Computed values

Task: estimate the HSE06 result for Fr3Ge2Cl7 (No. 139).
Answer: computed band gap 1.88 eV

Task: estimate the r2SCAN result for WLuO4 (No. 13) (ε_biax = +1.6% in the (010) plane).
Answer: computed band gap 0.00 eV

Q: What does HSE06 give for GaCsTe2 (No. 15)?
A: The computed band gap is 2.12 eV.

Task: estimate the r2SCAN result for Ru6Zr5Y (No. 65).
Answer: computed band gap 0.00 eV